Computed values

- Pb₄SeSnTe₄ (space group I4/mmm): GGA-PBEsol volume of the conventional unit cell 643.1 Å³, number of atoms in the cell 20, volume per atom 32.15 Å³